{"compound": "orthorhombic YMnO3", "space_group": "Pnma", "method": "r2SCAN", "magnetic moment [μB/formula unit]": 0.00}
{"compound": "Nb2Mn3Sn", "space_group": "R-3m", "method": "BLYP", "remark": "another spin order may be lower", "magnetic moment [μB/formula unit]": 3.46}